According to GGA-PBE, NiAs-type BiRh has a unit-cell volume (4 atoms) of 86.47 Å³.
At the GGA-PBEsol level, RuCu4Al3 (space group P3m1) shows a unit-cell volume of 104.9 Å³, a number of atoms in the cell of 8 and a volume per atom of 13.11 Å³.
At the GGA-PBEsol level, In4BNP4 (space group R3m, #160) shows a unit-cell volume (hexagonal axes) of 612.7 Å³ and a number of formula units Z of 3.
According to r2SCAN+rVV10, Li2MnI6 (space group R-3, #148) has a unit-cell volume (hexagonal axes) of 852.4 Å³, a number of atoms in the cell of 27 and a volume per atom of 31.57 Å³.